{"formula": "MgLa2Y", "sg": "C2/m", "case": "Sn substituting for Mg, 1 in 8", "xc": "DFT-HSE06", "DOS within ~0.4 eV of EF [states/eV per atom]": 0.990}
{"formula": "Nb3Bi", "sg": "Pm-3n, #223", "case": "Bi-site Sb (Sb(Bi)), 1/8 substitution", "xc": "DFT (LDA)", "DOS within ~0.4 eV of EF [states/eV per atom]": 0.722}
{"formula": "V4CrMn3", "sg": "P4/mmm, #123", "case": "Cr-site Mo (Mo(Cr)), 1/4 substitution", "xc": "DFT-PBEsol", "remark": "doubtful: the average over energy may be far from the value at the Fermi level itself, and can even change the other way", "DOS within ~0.4 eV of EF [states/eV per atom]": 0.590}
{"formula": "Ta2NbV3Mn6", "sg": "Cmmm", "case": "+2% biaxial strain in the (010) plane", "xc": "mBEEF", "DOS within ~0.4 eV of EF [states/eV per atom]": 0.367}
{"formula": "PtGe4", "sg": "P3121, #152", "xc": "BEEF-vdW", "DOS within ~0.4 eV of EF [states/eV per atom]": 0.308}
{"formula": "fcc titanium", "xc": "DFT (LDA)", "DOS within ~0.4 eV of EF [states/eV per atom]": 1.561}
{"formula": "Ti2ZnN MAX phase", "case": "Ti-site Mo (Mo(Ti)), 1/16 substitution", "xc": "DFT-r2SCAN", "DOS within ~0.4 eV of EF [states/eV per atom]": 0.496}
{"formula": "TaNi2Al3", "sg": "P4/mmm", "xc": "SCAN+rVV10", "DOS within ~0.4 eV of EF [states/eV per atom]": 0.391}
{"formula": "AgCuTl2Cl6", "sg": "I4/mmm, #139", "case": "neutral Tl-on-Cl antisite defect (Tl(Cl)) (site 2 of 2), supercell of 30 atoms", "xc": "r²SCAN+SOC", "DOS within ~0.4 eV of EF [states/eV per atom]": 0.244}
{"formula": "BaIr2PdGa4", "sg": "R-3m, #166", "case": "neutral missing Ga atom (v(Ga)) (10-fold site), supercell of 32 atoms", "xc": "DFT-r2SCAN", "DOS within ~0.4 eV of EF [states/eV per atom]": 0.391}
{"formula": "NbCuZn2", "sg": "Cmmm, #65", "xc": "optB88-vdW", "DOS within ~0.4 eV of EF [states/eV per atom]": 0.417}
{"formula": "CrB-type nickel monoboride", "case": "Ni-site In (In(Ni)), 1/12 substitution", "xc": "DFT-PBEsol", "DOS within ~0.4 eV of EF [states/eV per atom]": 0.402}
{"formula": "LaLuAg2Cu2Zn6", "sg": "Imm2, #44", "case": "under biaxial strain of +0.8% in the (010) plane", "xc": "DFT-HSE06", "DOS within ~0.4 eV of EF [states/eV per atom]": 0.407, "energy difference ΔE with respect to the unstrained lattice [meV/atom]": 1.025, "average in-plane normal stress (+ tensile, − compressive) [GPa]": 1.102}
{"formula": "Ti2Pb", "sg": "Cmcm, #63", "xc": "DFT-r2SCAN", "DOS within ~0.4 eV of EF [states/eV per atom]": 0.909}
{"formula": "ordered ZrMoAl0.75Ga0.25", "sg": "Amm2, #38", "case": "(001) in-plane biaxial strain of +2.4%, no out-of-plane cell relaxation", "xc": "DFT-HSE06", "DOS within ~0.4 eV of EF [states/eV per atom]": 0.430, "average in-plane normal stress (+ tensile, − compressive) [GPa]": 7.994}
{"formula": "ordered TaWS0.5Se3.5", "sg": "P3m1, #156", "case": "neutral missing W atom (v(W)) (next to 6 Se), supercell of 48 atoms", "xc": "r²SCAN+D3(BJ)", "DOS within ~0.4 eV of EF [states/eV per atom]": 0.472}